First-principles data

Ni14ZnIn [Amm2] | DFT-r2SCAN | atomic volume: 11.2 Å³/atom
Ba4Mg3Zn2 [C2/m] | DFT-r2SCAN | μ_0M_s: 0.012 T | spin polarisation at the Fermi level: -4 %
Sr2ZnO3 [C2/c] | DFT-r2SCAN | Zn–O nearest-neighbor distance: 1.94 Å | Sr–O nearest-neighbor distance: 2.45 Å
Rb2PuO2Cl4 [C2/m], +1.6% biaxial strain in the (001) plane | PBEsol+U | magnetic moment per atom: 0.22 μ_B/atom